Simulation summary

BaAl₂O(BO₃)₂ (space group R32) was studied in HSE06, where its unit cell volume (hexagonal axes) equals 535.7 Å³ and its number of atoms in the cell equals 36.
Within SevenNet-0 (machine-learned potential), cubic PbTiO3 (space group Pm-3m) is found to have a unit cell volume (Z = 1) of 62.66 Å³ and a volume per atom of 12.53 Å³.
SrAu₂ (space group Fd-3m) was studied in r2SCAN, where its unit cell volume equals 552.2 Å³ and its number of formula units Z equals 8.
Ca2PBr (space group I41/amd) was studied in r2SCAN, where its unit cell volume (16 atoms) equals 427.7 Å³.
Within PBEsol, AgInSeTe (space group Cc) is found to have a unit cell volume of 480.8 Å³, a number of atoms in the cell of 16 and a volume per atom of 30.05 Å³.
K3TlS2 (space group Pn-3m) was studied in r2SCAN, where its unit cell volume equals 399.4 Å³ and its number of formula units Z equals 2.
orthorhombic YInO₃ was studied in HISS+SOC, where its unit cell volume (Z = 4) equals 253.8 Å³.
CdSb-type ZnAs was studied in r2SCAN+rVV10, where its unit cell volume equals 306.4 Å³, its number of atoms in the cell equals 16 and its volume per atom equals 19.15 Å³.
Within r2SCAN, Sr₂MnGaO₅ (space group Pmn2₁) is found to have a unit cell volume of 247.3 Å³ and a number of formula units Z of 2.
Pd3NiSi4 (space group R3) was studied in PBEsol, where its unit cell volume (hexagonal axes) equals 320.1 Å³, its number of formula units Z equals 3 and its volume per atom equals 13.34 Å³.
NaAg3Cr2O6 (space group Pc) was studied in PBE+U, where its unit cell volume equals 324.5 Å³ and its number of formula units Z equals 2.
Within r2SCAN, In₄Sn₃ (space group P2₁/m) is found to have a unit cell volume of 380.5 Å³ and a number of formula units Z of 2.
Sc₂InAl₂GaN₆ (space group Pm) was studied in SOGGA, where its unit cell volume (12 atoms) equals 121.6 Å³ and its volume per atom equals 10.14 Å³.
Within r2SCAN, TiZn₇ (space group Fm-3m) is found to have a unit cell volume (Z = 4) of 470.4 Å³.
Si-XII was studied in MACE-MPA-0 (machine-learned potential) (remark: doubtful), where its unit cell volume (hexagonal axes, 24 atoms) equals 441.9 Å³.
Within PBEsol, SrReO₃ (space group P6₃mc) is found to have a unit cell volume of 142.6 Å³, a number of formula units Z of 2 and a volume per atom of 14.26 Å³.